First-principles data

compound  functional  unit cell volume (4 atoms) [Å³]
face-centered cubic gold  PW91  72.79